Simulation summary

With r2SCAN, we obtain for Al8N12Ti3 (P31m) a conventional cell volume of 246.3 Å³ and a number of formula units Z of 1.
With PBE, we obtain for B4Ir4La (P4_2/nmc) a conventional cell volume of 225.0 Å³ and a number of atoms in the cell of 18.
Calculations on AlGaN2 (Pmc2_1) with SevenNet-l3i5 (machine-learned potential) yield a conventional cell volume of 89.36 Å³ and a number of formula units Z of 2.
Calculations on As4CrLa2Pt3 (P-4m2) with r2SCAN yield a conventional cell volume (Z = 1) of 198.8 Å³.
With r2SCAN, we obtain for BeGeNa2O4 (Pc) a conventional cell volume of 180.8 Å³ and a number of formula units Z of 2.
With r2SCAN, we obtain for Cd2Th (P6/mmm) a conventional cell volume (3 atoms) of 76.51 Å³.
With r2SCAN, we obtain for NbRh3Zr4 (P4/mmm) a conventional cell volume of 146.2 Å³ and a number of atoms in the cell of 8.
With PBE+D3(BJ), we obtain for 2H-tungsten diselenide a conventional cell volume of 119.2 Å³ and a number of formula units Z of 2.
With r2SCAN, we obtain for Li2PtSn (F-43m) a conventional cell volume of 251.2 Å³ and a number of atoms in the cell of 16.
Calculations on Al2O6SrZr (I-42m) with rigid-ion Morse (force field) yield a conventional cell volume of 206.7 Å³ and a number of atoms in the cell of 20.
Calculations on Hf6N7Na (P-3m1) with r2SCAN+rVV10 yield a conventional cell volume (Z = 1) of 168.3 Å³.
Calculations on NiSc8Sn2 (C2/m) with r2SCAN yield a conventional cell volume (Z = 2) of 487.5 Å³.
With PBEsol, we obtain for C2Nb3 (P4/mbm) a conventional cell volume (10 atoms) of 118.4 Å³ and a volume per atom of 11.84 Å³.
Calculations on CdMg3O4 (P-43m) with RPBE yield a conventional cell volume (8 atoms) of 111.7 Å³ and a volume per atom of 13.96 Å³.
With r2SCAN+rVV10, we obtain for Ba2PtTe (R-3m) a conventional cell volume (hexagonal axes, Z = 3) of 446.9 Å³.
With r2SCAN, we obtain for Co4Nb5P4 (I4/m) a conventional cell volume (Z = 2) of 344.5 Å³ and a volume per atom of 13.25 Å³.